* LaMn4Si2 (Cmmm): DFT-r2SCAN energy above the convex hull 41 meV atom⁻¹, cohesive energy per atom 4.15 eV atom⁻¹, density of states at the Fermi level 0.53 per eV per atom, γ_band 8.68 mJ/(mol K²), theoretical density 5.54 g cm⁻³
* Sr₂NiGe₃ (strontium nickel germanide) (Fmmm, No. 69): DFT-r2SCAN energy above the convex hull 0.0 meV atom⁻¹, cohesive energy per atom 3.93 eV atom⁻¹, density of states at the Fermi level 0.42 per eV per atom, γ_band 5.94 mJ/(mol K²), theoretical density 5.31 g cm⁻³
* KZnBi intermetallic (P6₃/mmc, No. 194): r2SCAN+rVV10 energy above the convex hull 0.0 meV atom⁻¹, cohesive energy per atom 2.08 eV atom⁻¹, density of states at the Fermi level 0.015 per eV per atom, γ_band 0.09 mJ/(mol K²), theoretical density 5.32 g cm⁻³, E_form (SOC) -0.349 eV atom⁻¹
* TaNbCAs (P3̄m1, No. 164): DFT-r2SCAN energy above the convex hull 28 meV atom⁻¹, cohesive energy per atom 6.93 eV atom⁻¹, density of states at the Fermi level 0.31 per eV per atom, γ_band 2.96 mJ/(mol K²), theoretical density 10.48 g cm⁻³, E_form (SOC) -0.709 eV atom⁻¹